DFT results

Within HSE06 with spin–orbit coupling, p-type transport in La6Al2GeS14 in P3 is found to have a peak relaxation-time-normalized power factor at 300 K with S at least 100 μV K⁻¹ in absolute value of 4.8 ×10¹⁰ W/(m K² s).
Within HSE06 with spin–orbit coupling, conduction electrons in Na4TiO4 in P-1 is found to have a maximum power factor per unit relaxation time (PF/τ) at 300 K of 3.3 ×10¹⁰ W/(m K² s), a maximum power factor per unit relaxation time (PF/τ) at 600 K of 9.1 ×10¹⁰ W/(m K² s) and a maximum power factor per unit relaxation time (PF/τ) at 900 K of 16 ×10¹⁰ W/(m K² s).